Calculated properties

Task: estimate the DFT-PBEsol result for rhombohedral GaAl4As3Bi2 (R3m, no. 160).
Answer: unit cell volume (hexagonal axes, 30 atoms) 785.5 Å³

Task: estimate the DFT (LDA) result for GeSi5C2 (Amm2).
Answer: unit-cell volume (16 atoms) 237.2 Å³